First-principles data

- Rb2SBr6 (Fm-3m): r²SCAN with spin–orbit coupling valence-band split-off energy 0.27 eV, spin splitting ΔEVB 0.00 meV, k-linear spin-splitting coefficient of the valence band 0.00 eV Å, conduction-band spin splitting 0.00 meV, conduction band spin splitting parameter αc 0.00 eV Å
- RbSrRhF6 (Imma): r²SCAN with spin–orbit coupling valence-band split-off energy 0.15 eV, spin splitting ΔEVB 0.00 meV, k-linear spin-splitting coefficient of the valence band 0.00 eV Å, conduction-band spin splitting 0.00 meV, conduction band spin splitting parameter αc 0.00 eV Å
- LiAuIn2Te4 (I-42m): r²SCAN with spin–orbit coupling valence-band split-off energy 0.53 eV, spin splitting ΔEVB 7 meV, k-linear spin-splitting coefficient of the valence band 0.51 eV Å, conduction-band spin splitting 11 meV, conduction band spin splitting parameter αc 0.75 eV Å
- Ca4AsPO (I4mm): r²SCAN with spin–orbit coupling valence-band split-off energy 0.15 eV, spin splitting ΔEVB 0.00 meV, k-linear spin-splitting coefficient of the valence band 0.11 eV Å, conduction-band spin splitting 0.00 meV